DFT results

Calculations on Cs3KCd2F9 (P-3m1) with r²SCAN yield a maximum ρλ over the transport axes of 217 ×10⁻¹⁶ Ω m² and a spin polarization of the current of -100 %.